{"formula": "Ga3AlN2P2", "sg": "P3m1", "xc": "DFT-r2SCAN", "volume [Å³/atom]": 15}
{"formula": "Ti2SnO6", "sg": "P-31m", "xc": "DFT-PBEsol", "volume [Å³/atom]": 11}
{"formula": "monoclinic AuAgTi₂", "sg": "P2/m", "case": "4 + 4 superlattice", "xc": "MACE-MPA-0 (machine-learned potential)", "volume [Å³/atom]": 17}
{"formula": "orthorhombic Zn₂Pd₃Ba₃", "sg": "Cmcm", "xc": "DFT-r2SCAN", "volume [Å³/atom]": 26}